chalcopyrite BeGeAs2; a photovoltaic cell's simulation (drift-diffusion, with HSE06's gap and AMSET on r2SCAN's bands); optical-to-electrical conversion efficiency under 638 nm laser irradiation 0.86 %; FF under 638 nm laser irradiation 66 %; short-circuit responsivity under a 638 nm laser 26 mA/W; Voc (638 nm laser) 0.51 V